Calculated properties

- Ir4 Nb3 Zn1 (space group #123): DFT-r2SCAN resistivity times mean free path along worst axis 9.10 ×10⁻¹⁶ Ω m²
- Cu2 Pt1 Sc4 Zn1 (space group #166): DFT-r2SCAN resistivity times mean free path along worst axis 14.4 ×10⁻¹⁶ Ω m²
- Al2 Sc2 Zn1 (space group #12): DFT-r2SCAN resistivity times mean free path along worst axis 29.5 ×10⁻¹⁶ Ω m²
- Cu1 Ni1 (space group #164): DFT-r2SCAN resistivity times mean free path along worst axis 11.5 ×10⁻¹⁶ Ω m²
- Cr2 Mn1 Si6 (space group #21): DFT-r2SCAN resistivity times mean free path along worst axis 109 ×10⁻¹⁶ Ω m²
- YAg2 (space group I4/mmm): DFT-r2SCAN resistivity times mean free path along worst axis 17.6 ×10⁻¹⁶ Ω m²
- CaMgAg (space group Pnma): DFT-r2SCAN resistivity times mean free path along worst axis 18.4 ×10⁻¹⁶ Ω m²
- BaMgInAl2 (space group Imm2): DFT-r2SCAN resistivity times mean free path along worst axis 41.1 ×10⁻¹⁶ Ω m²
- As1 La1 Pt1 (space group #194): DFT-r2SCAN resistivity times mean free path along worst axis 90.7 ×10⁻¹⁶ Ω m²
- Ca3 Mn1 Ni8 (space group #160): DFT-r2SCAN resistivity times mean free path along worst axis 25.4 ×10⁻¹⁶ Ω m², spin polarisation of current 11 %
- Pd2 Sc1 Y2 (space group #127): DFT-r2SCAN resistivity times mean free path along worst axis 36.5 ×10⁻¹⁶ Ω m²
- Fe1 Mo1 Nb2 (space group #123): DFT-r2SCAN resistivity times mean free path along worst axis 8.46 ×10⁻¹⁶ Ω m², spin polarisation of current -25 %
- LaCoRhP2 (space group I-4m2): DFT-r2SCAN resistivity times mean free path along worst axis 19.2 ×10⁻¹⁶ Ω m²
- Hf3 Sb1 Ta1 (space group #12): DFT-r2SCAN resistivity times mean free path along worst axis 48.1 ×10⁻¹⁶ Ω m²
- Au1 Ga3 Ge2 Mg3 (space group #189): DFT-r2SCAN resistivity times mean free path along worst axis 19.9 ×10⁻¹⁶ Ω m²
- La3 Sb5 Zr1 (space group #193): r²SCAN+rVV10 resistivity times mean free path along worst axis 60.8 ×10⁻¹⁶ Ω m²
- Ag1 Pt1 Sn2 (space group #164): DFT-r2SCAN resistivity times mean free path along worst axis 17.0 ×10⁻¹⁶ Ω m²
- Ag2 Al3 Ba1 (space group #12): DFT-r2SCAN resistivity times mean free path along worst axis 53.0 ×10⁻¹⁶ Ω m²
- Au1 S1 Sb3 (space group #11): r²SCAN+rVV10 resistivity times mean free path along worst axis 133 ×10⁻¹⁶ Ω m²
- Ce2 Mg1 Ni2 (space group #127): DFT-r2SCAN resistivity times mean free path along worst axis 17.0 ×10⁻¹⁶ Ω m², spin polarisation of current -30 %
- Ho1 Pt1 Si1 (space group #62): DFT-r2SCAN resistivity times mean free path along worst axis 23.9 ×10⁻¹⁶ Ω m²
- Fe5 Mn5 Si6 (space group #38): DFT-r2SCAN resistivity times mean free path along worst axis 27.0 ×10⁻¹⁶ Ω m², spin polarisation of current 74 %
- Ca1 Cu2 In5 (space group #71): DFT-r2SCAN resistivity times mean free path along worst axis 22.8 ×10⁻¹⁶ Ω m²
- Ni2AuZn3 (space group P4/mmm): DFT-r2SCAN resistivity times mean free path along worst axis 10.6 ×10⁻¹⁶ Ω m²